r2SCAN+rVV10 predicts that Na2I3Br6 (C2/c, No. 15) has a unit cell volume of 1508 Å³ and a number of formula units Z of 4.

PBEsol+D3 gives Rb3SbF6 (R3, No. 146) a unit cell volume (hexagonal axes) of 612.2 Å³ and a number of formula units Z of 3.

DFT (r2SCAN) gives yttrium nickel boride (YNiB4) (I4/mmm, No. 139) a cell volume of 480.0 Å³ and a number of atoms in the cell of 48.

DFT (PBEsol) predicts that B2Al3N4P (I-4m2, No. 119) has a unit cell volume of 195.6 Å³, a number of atoms in the cell of 20 and a volume per atom of 9.780 Å³.

DFT (PBEsol) gives rocksalt rubidium chloride (Fm-3m, No. 225) a volume of the unit cell of 280.2 Å³ and a number of atoms in the cell of 8.

DFT (r2SCAN) predicts that Cd3SSe2 (I-4m2, No. 119) has a volume of the conventional unit cell (Z = 2) of 332.6 Å³ and a volume per atom of 27.71 Å³.

MACE-MPA-0+D3(BJ) (machine-learned potential) predicts that Ba3Br2Cl4 (Amm2, No. 38) has a volume of the unit cell of 566.4 Å³ and a number of atoms in the cell of 18.

SevenNet-0 (machine-learned potential) predicts that Hg5SSeTe3 (Cm, No. 8) has a unit cell volume of 672.1 Å³ and a number of formula units Z of 2.